Simulation summary

## LaRh2GaSi (I4mm)
r2SCAN results
shear modulus μ: 70.0 GPa
tensile modulus: 176 GPa
negative ratio of transverse to axial strain: 0.26
theoretical density: 8.05 g/cc
bulk modulus: 119 GPa
elastic anisotropy index Aᵁ: 0.31

## hexagonal Co₃Ni (P6̄m2, No. 187)
r2SCAN results
magnetization M: 1.5 μ_B/atom